Calculated properties

When CaTiB₂O₆ (R-3) is calculated with r2SCAN+U+rVV10, the magnetic moment is 0.00 Bohr magnetons per atom. We ran DFT-HSE06 on CeCrSbO6 (P-31c) and found that its computed band gap is 2.52 eV. When InCuNiTi (F-43m) is calculated with DFT-HSE06, the computed band gap is 0.00 eV. We ran DFT-r2SCAN on Mg₈B₁₂O₂₅Te (P-43m) and found that its compression modulus is 173 GPa. We ran DFT-r2SCAN on Ga₈FeTb₂ (P4/mmm) and found that its compression modulus is 79 GPa. When electrons in SnSiF6 (Fm-3m) is calculated with HSE06+SOC, the maximum S²σ/τ at 300 K is 14 ×10¹⁰ W/(m K² s), the maximum S²σ/τ at 600 K is 36 ×10¹⁰ W/(m K² s) and the maximum S²σ/τ at 900 K is 53 ×10¹⁰ W/(m K² s). We ran DFT-r2SCAN on BaCu2Sb2 (I4/mmm) and found that its magnetic moment is 0.00 Bohr magnetons per atom. We ran DFT-r2SCAN on garnet-type Zn₃Ca₃Te₂O₁₂ and found that its shear elastic modulus is 62 GPa and its elastic modulus is 159 GPa. We ran DFT-r2SCAN on Rb2ReF7 (C2/c) and found that its asymptotic Curie temperature is -0.97 K. When Al₃Ag₂Ba (C2/m) is calculated with DFT-r2SCAN, the Ba 5d PDOS at EF (states/eV/Ba atom) is 0.63, the Ag 4d PDOS at EF (states/eV/Ag atom) is 0.044 and the Al 3p PDOS at EF (states/eV/Al atom) is 0.28. When AlMgLiF₆ (P321) is calculated with DFT-HSE06, the clamped-ion dielectric permittivity ε(∞) is 1.94, the n is 1.39, the optical anisotropy Δn is 0.007, the below-bandgap Fresnel reflectance is 0.027 and the electronic dipole polarizability is 5.09 Å³ per formula unit. When zinc indium selenide (P-42m) is calculated with r2SCAN+rVV10 shifted to the HSE06 gap, the computed absorption edge offset above Eg is 0.05 eV, the direct absorption edge (α = 10 μm⁻¹) is 3.02 eV, the absorption coefficient at 589 nm from direct transitions is 2.7 per μm and the photovoltaic efficiency limit of a 0.5 μm film from direct optical transitions is 23.6 %. We ran DFT-r2SCAN on Pd₈CaSr₃ (R3m) and found that its 11 component of the elastic stiffness tensor in Voigt notation is 146 GPa, its 12 component of the elastic stiffness tensor in Voigt notation is 70.7 GPa, its 13 component of the elastic stiffness tensor in Voigt notation is 64.6 GPa, its 33 component of the elastic stiffness tensor in Voigt notation is 153 GPa, its 44 component of the elastic stiffness tensor in Voigt notation is 31.9 GPa and its 14 component of the elastic stiffness tensor in Voigt notation is -8.1 GPa. When C on As's site in MgAs2 (I4122) (in the growth that favours it most) is calculated with r2SCAN with HSE06 band edges, the formation energy E_f of the defect with charge +1 for a Fermi level at the top of the valence band is 3.23 eV, the formation energy E_f of the defect with charge 0 for a Fermi level at the top of the valence band is 3.53 eV and the formation energy E_f of the defect with charge -1 for a Fermi level at the top of the valence band is 4.08 eV. We ran DFT-HSE06 on TlSb₂O₄Br (P4/mmm) and found that its computed band gap is 1.62 eV. When a random solid solution of TiₓSn₁₋ₓS₂ (x = 0.25) (Fd-3m) is calculated with DFT-r2SCAN, the mean nearest-neighbour Ti–S distance is 2.47 Å and the mean nearest-neighbour Sn–S distance is 2.57 Å.